Simulation summary

Mg2PtO4 in Cmmm
functional: DFT (LDA)
remark: doubtful
conduction-band effective mass: 0.88 m0

Dion–Jacobson rubidium lanthanum tantalate
functional: r2SCAN shifted to the HSE06 gap
refractive index in the long-wavelength limit: 1.94
ε∞: 3.78
n(589 nm): 1.98
long-wavelength birefringence: 0.047
Δn(589 nm): 0.044
Vd: 37

Li-Pu-Tl compound LiPu₄Tl₅ in No. 123
functional: DFT-r2SCAN
net magnetization: 0.00 μB/atom

Ca-Rh-Au compound Ca₄RhAu in No. 123
functional: DFT-r2SCAN
ΔHf: -0.45 eV atom⁻¹